Computed values

| crystal | space group | theory | remark | total spin moment per formula unit [μB] |
|---|---|---|---|---|
| XA-type CoFe₂Si | - | hybrid DFT (HSE06) | - | 6.55 |
| Co3PtPdNi | Pmm2 | DFT (PBE) | another spin order may be lower | 6.88 |
| cobalt osmium zinc boride (Co₂₀Os₂ZnB₆) | Fm3̄m | revTPSS | the magnetic order is undecided | 17.94 |
| potassium sodium gallium phosphide (K₂NaGaP₂) | Ibam | rev-vdW-DF2 | - | 0.00 |